Computed values

B3LYP run on Ac₂NiMnO₆ (R-3) finished: net moment = 5.0 μB per formula unit
HSE06 hybrid DFT run on Cs₂SiP₂ (Ibam) finished: net moment = 0.00 μB per formula unit